Calculated properties

1. Mo3ReSe8 in No. 187: GFN1-xTB (tight binding) (remark: doubtful: it relaxed to a cell whose proportions differ from the given one's by over 8%; without LO-TO splitting) highest-frequency Γ mode without LO–TO splitting 291 1/cm
2. VMgCa2O4 in No. 65: DFT (r2SCAN) (remark: not the ground state) volume 11.8 Å^3/atom